First-principles data

Task: estimate the r2SCAN+rVV10 result for Fe2AlSb [P-3m1].
Answer: D_calc 6.39 g/cm³